First-principles data

1. orthorhombic Cr5Rh (No. 65): r²SCAN energy above the hull (EAH) 54 meV/atom, cohesive energy (E_coh) 3.81 eV/atom, DOS(E_F) 0.57 per eV per atom, γ_band 8.04 mJ/(mol K²), density ρ 7.51 g/cm^3
2. rhombohedral NaRa3PdO6 (No. 167): r²SCAN energy above the hull (EAH) 0.0 meV/atom, cohesive energy (E_coh) 4.35 eV/atom, DOS(E_F) 0.54 per eV per atom, γ_band 14.1 mJ/(mol K²), density ρ 8.02 g/cm^3, formation enthalpy with spin-orbit coupling -1.940 eV/atom
3. tetragonal RuCo4 (No. 87): PBEsol+DMFT Sommerfeld coefficient γ 43.795 mJ/(mol K²)
4. tetragonal SrIr3Ga4 (No. 123): r²SCAN energy above the hull (EAH) 99 meV/atom, cohesive energy (E_coh) 4.83 eV/atom, DOS(E_F) 0.45 per eV per atom, γ_band 8.56 mJ/(mol K²), density ρ 10.65 g/cm^3, formation enthalpy with spin-orbit coupling -0.502 eV/atom
5. Y2ZrCo2 (Immm): PBEsol+DMFT Sommerfeld coefficient γ 11.905 mJ/(mol K²)
6. HfNi4Ga (F-43m): r²SCAN energy above the hull (EAH) 57 meV/atom, cohesive energy (E_coh) 5.05 eV/atom, DOS(E_F) 0.62 per eV per atom, γ_band 8.70 mJ/(mol K²), density ρ 10.65 g/cm^3, formation enthalpy with spin-orbit coupling -0.416 eV/atom
7. orthorhombic FeCo4Zn (No. 65): r²SCAN energy above the hull (EAH) 41 meV/atom, cohesive energy (E_coh) 4.23 eV/atom, DOS(E_F) 0.70 per eV per atom, γ_band 9.90 mJ/(mol K²), density ρ 8.68 g/cm^3
8. HfZrMo2 (Fm-3m), on the lattice of HfTaMo2: PBEsol+DMFT Sommerfeld coefficient γ 18.848 mJ/(mol K²)